Computed values

- rhombohedral ordered LiI0.5Br0.5 [R-3m, No. 166]: r²SCAN+D4 density 3.88 g cm⁻³, formation energy ΔEcp relative to the most competing phases 26 meV per atom
- chalcopyrite Ga0.5Al0.5As: DFT-PBEsol density 4.483 g cm⁻³, average distance from each atom to its closest neighbor 2.456 Å, lattice constant a 5.673 Å, unit-cell edge length c 11.35 Å, average distance from the As site to its 4 nearest neighbors 2.457 Å